Simulation summary

At the MS-B86bl level, FeOsBaO$_{6}$ (No. 162) (remark: doubtful: it includes the strain energy of another functional's geometry) shows a total energy with respect to the P312-ordered phase of 85.16 meV atom⁻¹.